formula; symmetry; theory; states at the Fermi level [per eV per atom]
Zr2Pt9Al; P4/mmm; r2SCAN meta-GGA; 0.32
AuCrSnSe3; No. 63; r2SCAN meta-GGA; 0.23
MoPd12Sn3; P4/mmm; r2SCAN meta-GGA; 0.33
PuPt5; No. 216; r2SCAN meta-GGA; 0.85
ordered Ag3In0.2Al0.8; No. 123; r2SCAN meta-GGA; 0.28
MgAlGe; No. 62; r2SCAN meta-GGA; 0.24
ScNi4Ga8; No. 139; r2SCAN meta-GGA; 0.33
LaCu6; Pnma; r2SCAN meta-GGA; 0.43
La3SbTe2; No. 164; r²SCAN+rVV10; 0.52
Sc3MgFe8; No. 160; r2SCAN meta-GGA; 0.53
Sr2AgAl3; Cm; r2SCAN meta-GGA; 0.63
Hf2CuAl; No. 123; r2SCAN meta-GGA; 0.63
Sc5Rh6Sn; No. 71; r2SCAN meta-GGA; 0.43
Li2Cd5O5; No. 12; r2SCAN meta-GGA; 0.038
Sb(SeO3)2; No. 146; r²SCAN+rVV10; 0.24
Pd8Pt2Ge; No. 12; r2SCAN meta-GGA; 1.15